When SrNiAl₄ (Pmma) is calculated with r2SCAN, the mean atomic volume is 19 Å³/atom.
We ran r2SCAN on MnAu3 (I4/mmm) and found that its mean atomic volume is 17 Å³/atom.
When SrHf₂O₅ (P2₁) is calculated with r2SCAN, the mean atomic volume is 14 Å³/atom.
We ran r2SCAN+rVV10 on MgInGaSe₄ (I4̄) and found that its mean atomic volume is 26 Å³/atom.
When Al₂TaNbO₈ (Immm) is calculated with LDA, the mean atomic volume is 10 Å³/atom.
When Ta₂Mo₅Co (Pmmm) is calculated with PET-OMat-S (machine-learned potential), the mean atomic volume is 16 Å³/atom.
We ran r2SCAN+U on NaNi₂RuO₆ (R3) and found that its mean atomic volume is 10 Å³/atom.
We ran MACE-MPA-0 (machine-learned potential) on Rh₄CoSi₂ (R3̄m) and found that its mean atomic volume is 14 Å³/atom.